Calculated properties

Formula, Space group, Functional, Remark, Formation enthalpy [eV atom⁻¹], experiment
Al2B, "P2_1/c, no. 14", r2SCAN meta-GGA, -, -0.01, -
CdBe4S2Se3, "Imm2, no. 44", r2SCAN meta-GGA, -, -0.94, -
Zr2PCl2, "P-3m1, no. 164", r²SCAN+D4, -, -1.84, -
Li6Cu4Be5Sn4SiS20, "I-4, no. 82", r²SCANh, -, -0.95, -
TiWSe4, "P2/m, no. 10", vdW-DF-cx, doubtful: it includes the strain energy of another functional's geometry, -0.72, -
PdSe, "P4_2/m, no. 84", r2SCAN meta-GGA, -, -0.39, -
Ti4C2SSe, "P-6m2, no. 187", MACE-MPA-0 (machine-learned potential), -, -1.18, -
MgPbCdSnTe4, "P2/m, no. 10", MACE-MPA-0 (machine-learned potential), -, -0.46, -
Mg6MnAs2, "P-62m, no. 189", PET-OMat-S (machine-learned potential), -, -0.16, -
monoclinic wolframite-type CuWO4, "P2/c, no. 13", r²SCAN+U+rVV10, -, -1.75, CuWO4 (P-1): formation enthalpy = -1105 kJ/mol (298 K)
Nb2WMo5, "Imm2, no. 44", MACE-MPA-0 (machine-learned potential), -, -0.06, -
CsIn3Pb, "Cmcm, no. 63", r2SCAN meta-GGA, -, -0.23, -
Y6Ge2SbS3, "C2/m, no. 12", r2SCAN meta-GGA, -, -1.73, -
CdSnO3, "R3c, no. 161", r2SCAN meta-GGA, -, -1.63, -
Pt5SSe4Te5, "P3m1, no. 156", HSE06 hybrid DFT, doubtful: it includes the strain energy of another functional's geometry, -0.43, -
Li2PtO3, "C2/m, no. 12", SevenNet-l3i5 (machine-learned potential), -, -1.33, -